Simulation summary

1. Ni4MnV5 in P4/mmm: r²SCAN (remark: doubtful) unit cell volume (Z = 1) 119.4 Å³, volume per atom 11.94 Å³
2. Ca3AsIBr2 in P4/mmm: rMS-RPBEl unit cell volume 232.8 Å³, number of atoms in the cell 7
3. CdPd2Zr in Fm-3m: DFT-LDA unit cell volume (Z = 4) 266.2 Å³
4. Fe2BSb in P21: RPBE cell volume V 117.1 Å³, number of atoms in the cell 8
5. Sn2In3PtBa3 in P-62m: r²SCAN cell volume (Z = 1) 279.0 Å³, volume per atom 31.00 Å³
6. Fe4Mn in R-3m: GGA-PBEsol cell volume V (hexagonal axes) 161.3 Å³, number of formula units Z 3, volume per atom 10.75 Å³
7. Cu4CaP2 in Cmmm: r²SCAN unit cell volume 199.6 Å³, number of formula units Z 2
8. NaSiO5As in C2/c: r²SCAN unit cell volume (Z = 4) 326.4 Å³
9. InKS2 in C2/c: r²SCAN+D3 volume of the unit cell (64 atoms) 1773 Å³, volume per atom 27.70 Å³
10. monoclinic LaPO4: GGA-PBE unit cell volume (24 atoms) 316.1 Å³, volume per atom 13.17 Å³
11. CdK2F2I2 in P4/mmm: r²SCAN+D3(BJ) cell volume (7 atoms) 210.3 Å³
12. MoNb3 in Fmmm: SG4 conventional cell volume (Z = 8) 539.0 Å³